Computed values

* Mg2Cd3Se5 (I-4m2), interstitial Se: HSE06 hybrid DFT transition level above valence band (+2/+1) 0.12 eV, transition level below conduction band (+2/+1) 2.13 eV, transition level above valence band (+1/0) 0.45 eV, transition level below conduction band (+1/0) 1.81 eV
* monoclinic bismuth triselenide (Bi2Se3) (No. 12), Zr_Bi center, 4i site, fractional coordinates 0.23, 0, 0.7, growth regime where this defect forms most readily: r²SCAN+rVV10 with HSE06 band edges formation energy with Fermi level in mid gap 0.43 eV
* monoclinic AgRhS2 (No. 11), hole carriers: r²SCAN + SOC (remark: The undoped crystal's own electrons and holes change the coefficient by 10 μV/K or more up to 10¹⁸ per cm³ at 600 K and up to 10¹⁹ at 900 K, and the second set's often at heavier doping and lower temperature too. Those values, of which some even have their sign reversed, hang on the gap, and on giving electrons and holes the same relaxation time. r2SCAN usually makes a gap too narrow. HSE06 gives these bands a gap of 1.62 eV) Seebeck coefficient at 600 K (doping 1e+18 per cm³) 749 μV/K, Seebeck coefficient at 600 K (doping 1e+19 per cm³) 575 μV/K, Seebeck coefficient at 600 K (doping 1e+20 per cm³) 377 μV/K, Seebeck coefficient at 600 K (doping 1e+21 per cm³) 188 μV/K
* tetragonal MnFe (No. 123): r2SCAN meta-GGA bulk modulus 123 GPa
* hexagonal Ca6NiAs2 (No. 189): r²SCAN+rVV10 mean Bader charge (Ca) 1.25 e, mean Bader charge (Ni) -3.10 e, mean Bader charge (As) -2.20 e
* rhombohedral Cs4NpPu3Se8 (No. 166): r²SCAN+rVV10 volume 33.7 Å³/atom
* monoclinic PtSc6Se5 (No. 12): r2SCAN meta-GGA interband ε2 (3 eV) 3.0, interband ε2 (5 eV) 9.5
* Ti5Te4 (I4/m): vdW-DF-cx net magnetic moment 0.00 μB/atom